Calculated properties

Task: estimate the r2SCAN+rVV10 result for hexagonal ordered W0.5Mo0.5Te2 (#187).
Answer: unit cell volume (6 atoms) 154.8 Å³ and volume per atom 25.80 Å³